DFT results

[PBEsol] Pt2AgCu2 (I4mm): unit cell volume = 138.5 Å³, number of atoms in the cell = 10, volume per atom = 13.85 Å³
[mBEEF] AgHg2InSe4 (I-42m): unit cell volume (16 atoms) = 464.4 Å³
[PBEsol] CeCuSi (P63/mmc): unit cell volume = 114.4 Å³, number of atoms in the cell = 6, volume per atom = 19.06 Å³
[r2SCAN+rVV10] Ca2ZnRu2 (C2/m): unit cell volume = 203.5 Å³, number of formula units Z = 2
[PBEsol] LiAg4Zn4 (I4/mmm): unit cell volume (18 atoms) = 269.1 Å³
[PBE] Mn (Fmmm): unit cell volume (4 atoms) = 44.82 Å³
[PBE] PdNiGe (P3m1): unit cell volume = 85.40 Å³, number of atoms in the cell = 6
[r2SCAN] Ga5Al2SbAs6 (R3m): unit cell volume (hexagonal axes) = 992.4 Å³, number of atoms in the cell = 42, volume per atom = 23.63 Å³
[vdW-DF3-opt1] PbSiO4 (P2221) (remark: doubtful: it relaxed to a cell whose proportions differ from the given one's by over 8%): unit cell volume (Z = 2) = 199.9 Å³
[r2SCAN+rVV10] AgVP2S6 (P2/c): unit cell volume (20 atoms) = 409.4 Å³
[r2SCAN] BeGaAlGeN4 (Pc): unit cell volume (Z = 2) = 160.5 Å³
[r2SCAN] K3GeTe3 (C2/m): unit cell volume = 1078 Å³, number of atoms in the cell = 28, volume per atom = 38.50 Å³